NbO₄Y [P2/c] | DFT-r2SCAN | ΔE_f -3.46 eV/atom
C12H24Al2F12N24Zn3 [R-3] | r2SCAN+rVV10 | electron effective mass in the ab plane 21 m0 | electron effective mass along c 18 m0
F₁₂NiTa₂ [P1̄] | r2SCAN+U+rVV10 | shear modulus G 19.4 GPa | elastic modulus 46.7 GPa | lateral contraction ratio ν 0.20 | calculated density 5.55 g/cm^3 | inverse volume compressibility 24.9 GPa | universal anisotropy index (5G_V/G_R + K_V/K_R − 6) 0.51
Br₂PdSe₆ [P1̄], at 600 K | r2SCAN+rVV10 | frequency below which phonons contribute 50% of κ_L 29 cm^-1 | frequency below which phonons contribute 90% of κ_L 93 cm^-1
HfNb [Fd3̄m] | DFT-r2SCAN | lowest zone-center optical phonon frequency (negative if imaginary) -31.18 cm^-1
F₆SnZn [R3̄] | DFT-HSE06 (remark: doubtful: it includes the strain energy of another functional's geometry) | ΔE_f -2.56 eV/atom
AgAuCl₆Fr₂ [I4/mmm] | r2SCAN+rVV10 | ΔE_f -1.36 eV/atom
Al₂MgO₆Ti [R3], self-trapped electron polaron | DFT-r2SCAN | self-trapping energy E_ST 0.86 eV | energy level below the conduction band minimum 1.87 eV | distortion energy E_dist 1.01 eV | hopping barrier 0.30 eV
CuSSe₂SnY [Cc], +2.4% biaxial strain in the (100) plane | DFT-r2SCAN (remark: without LO-TO splitting) | highest Γ-point phonon frequency 269 cm^-1
CaLaCuAl7 [P4mm] | DFT-r2SCAN | shear modulus G 42.8 GPa | elastic modulus 108 GPa | lateral contraction ratio ν 0.26 | calculated density 3.57 g/cm^3 | inverse volume compressibility 73.2 GPa | universal anisotropy index (5G_V/G_R + K_V/K_R − 6) 0.21
Au₃Sb₄Y₃ [I4̄3d], (4 1 1) surface | DFT-r2SCAN (remark: perhaps lowered by a distortion) | specific surface energy 0.97 J/m^2
Ba₃OSb₂ [Pbam] | DFT-HSE06 | theoretical smallest direct band-gap energy E_g,dir 1.04 eV | bandgap calculated with spin–orbit coupling (SOC) 0.89 eV | theoretical lowest direct energy gap with spin–orbit effects 1.00 eV
C₆GeSi₅ [Pmm2] | DFT-r2SCAN | volume per atom 10.6 Å^3/atom
Ba2Au4Zn3Bi [P-4m2] | DFT-r2SCAN | volume-normalized absorption cross section of a small nanosphere in water (400–700 nm) 24 μm²/μm³ | volume-normalized absorption cross section of a small nanosphere in water (700–1350 nm) 4.5 μm²/μm³
Cu₂MoO₄ [Fd3̄m], conduction-band electrons | r2SCAN + SOC (remark: The undoped crystal's own electrons and holes change the coefficient by 10 μV/K or more up to 10¹⁹ per cm³ at 900 K, and the second set's often at heavier doping and lower temperature too. Those values hang on the gap, and on giving electrons and holes the same relaxation time. r2SCAN usually makes a gap too narrow. HSE06 gives these bands a gap of 1.94 eV) | (S²σ/τ)_max at T = 300 K 32 ×10¹⁰ W/(m K² s) | (S²σ/τ)_max at T = 600 K 53 ×10¹⁰ W/(m K² s) | (S²σ/τ)_max at T = 900 K 54 ×10¹⁰ W/(m K² s)
S2I2O11 [P21/c], interstitial Li | r2SCAN+rVV10 with HSE06 band edges (remark: further charges may be stable) | PL FWHM (300 K, hole capture, initial charge 0) 0.76 eV